Simulation summary

With r²SCAN, we obtain for VW₂Si₆ in #21 a per-atom electron population of the occupied V(3d) states of 4.3, a band center ε_3d − E_F of occupied V states of -2.17 eV, a per-atom electron population of the occupied W(5d) states of 5.5, a band center ε_5d − E_F of occupied W states of -3.56 eV, a per-atom electron population of the occupied Si(3p) states of 2.7 and a band center ε_3p − E_F of occupied Si states of -5.30 eV.
Calculations on sodalite-type Ca₄Al₆O₁₃ with r²SCAN+U yield a 4-phonon to total scattering rate ratio τ_4ph⁻¹/τ_tot⁻¹ for heat-carrying modes (phonon BTE, r2SCAN+U, 300 K) of 7.0 %.
With r²SCAN, we obtain for LuCoIr₂B₂ in #65 an electronic DOS at the Fermi energy of 0.27 per eV per atom.
With r²SCAN+SOC, we obtain for Mn2TaGa in Fm-3m an orbital moment of Mn for a-axis magnetisation of -0.017 Bohr magnetons and an orbital moment of Ta for a-axis magnetisation of -0.054 Bohr magnetons.
With r²SCAN with HSE06 band edges, we obtain for Hf at the Er position (Hf_Er) in ErPO₄ in #141 a zero-phonon line for hole capture in charge state 0 of 6.04 eV, a Franck–Condon shift for hole capture at charge 0 of 0.87 eV, an average phonon energy for hole capture in charge state 0 of 97 meV, a lower bound on the HR factor for hole capture at charge 0 of 9.0, a classical barrier height E_b for nonradiative h⁺ capture at q = 0 of 7.70 eV and a luminescence peak if a centre of charge 0 captures a hole radiatively of 5.17 eV.
With a dielectric-dependent hybrid+SOC, we obtain for the β-Ga₂O₃/β-Al₀.₂₅Ga₁.₇₅O₃ heterojunction on a (2̄01) β-Ga₂O₃ substrate (remark: this method failed a lab check: barrier for holes) a valence band discontinuity ΔE_v (positive if higher in β-Ga₂O₃) of 0.0458 eV.
With r²SCAN+D3(BJ), we obtain for H2AsPZrO6 in P3m1 a formation enthalpy of -2.00 eV per atom.
With GGA-PBEsol, we obtain for Mn substituting for Ru (site 2 of 2) in Mg3RuO6 in R-3 (1 in 4) an electronic density of states near the Fermi level (within about 0.4 eV) of 0.387 states/eV per atom, a spin polarization P close to the Fermi level of 62.46 %, a M_tot per cell of 7 Bohr magnetons and a largest atomic spin magnetic moment of 2.055 Bohr magnetons.
Calculations on La₂Cu₂GeGa in #187 with PET-OMat-S (machine-learned potential) yield a lowest optical phonon frequency at Γ (imaginary shown as negative) of 62.03 cm-1.
Calculations on Ga₂₄WB₇N₃₂ in #1 with r²SCAN yield a max. atomic moment of 1.07 Bohr magnetons and a saturation magnetization of 0.05 T.
Calculations on K₂CoO₂ in #14 with r²SCAN+U yield a convex hull distance ΔE_hull of 7 meV per atom and a ρ_calc of 2.95 g/cc.
With r²SCAN, we obtain for YNi₃Cu₂ in #191 an electric field gradient V_zz at Cu of -5.31 ×10²¹ V/m², a Cu-site field-gradient asymmetry parameter of 0.00, a magnitude of the Cu quadrupole coupling constant of 28.2 MHz and a highest nuclear quadrupole resonance frequency of copper of 14.1 MHz.
With r²SCAN+rVV10, we obtain for Ag2ZnSnTeS3 in Cm an average frequency weighted by the Ag partial VDOS of 72 cm-1, an average frequency weighted by the Zn partial VDOS of 138 cm-1, an average frequency weighted by the Sn partial VDOS of 138 cm-1, an average frequency weighted by the Te partial VDOS of 110 cm-1 and an average frequency weighted by the S partial VDOS of 249 cm-1.
Calculations on TiAgZn2 in Fm-3m with r²SCAN yield a calculated bandgap energy of 0.00 eV.
Calculations on Nb₃B₂(110) grown on Ag(111) with r²SCAN+rVV10 yield a work per unit area to separate the interface into two free surfaces of 2.86 J m⁻², a closest atomic contact across the interface of 2.68 Å and a contact potential difference (CPD) of 0.295 eV.
Calculations on Hf₂ZrSn₂Se₁₀ in #2 with HSE06+D3(BJ) (remark: doubtful: the average over energy may be far from the value at the Fermi level itself, and can even change the other way) yield an electronic density of states near the Fermi level (within about 0.4 eV) of 0.094 states/eV per atom.
Calculations on Ba₃GaPu₂O₉ in #143 with r²SCAN+U yield a net spin moment with SOC of 6.67 μB per formula unit.
Calculations on the (001) surface of KNd2CuS4 in Cmcm (ending in KCuS over S, from the bulk band edges) with HSE (remark: 4f levels left out) yield a surface ionization potential (IP) of 5.31 eV.
With r²SCAN+rVV10, we obtain for V2SiSe5 in Cm a volume per atom of 21.9 Å3/atom.
With r²SCAN, we obtain for NiRuSn₄ in #140 an unscreened Drude plasma energy of 3.99 eV, a minimum unscreened ħω_p over polarizations of 3.37 eV, a lowest plasmon energy ħω_pl of 15.33 eV, a solar energy absorption of an opaque layer of 45 %, a visible light transmittance of a 10 nm film of 23 % and a spectral width of the indefinite-permittivity range of 0.00 eV.
With r²SCAN+rVV10, we obtain for K₃Sc₂UTe₆ in #12 an electron density-of-states effective mass of 1.3 m_e, an effective density of states in the conduction band at 300 K of 3.9e+19 cm^-3, a separation between the lowest conduction band and the next one of the same spin of 0.01 eV, an effective hole mass of 18 m_e, a density of states effective mass of holes of 11 m_e and a valence band effective density of states N_v at 300 K of 8.7e+20 cm^-3.
With GGA-PBEsol, we obtain for LiLaSTe in P3m1 a θ_D from elastic constants of 195.1 K.
With r²SCAN+rVV10, we obtain for PbInSnBr₅ in #15 a per-atom electron population of the occupied Pb(6s) states of 2.0, a DOS-weighted average of E − E_VBM over occupied Pb 6s states of -7.18 eV, a per-atom electron population of the occupied Pb(6p) states of 1.4, a per-atom electron population of the occupied In(5s) states of 2.0, a DOS-weighted average of E − E_VBM over occupied In 5s states of -2.26 eV and a per-atom electron population of the occupied In(5p) states of 0.8.
With r²SCAN+U, we obtain for Ba2FeNbO6 in Fm-3m (at 600 K) a cubic-to-harmonic force ratio in percent at classical thermal displacements of 21, a four-phonon percentage of the total scattering rate of heat-carrying phonons of 15 and a wave-like tunneling share of κ_L in percent of 22.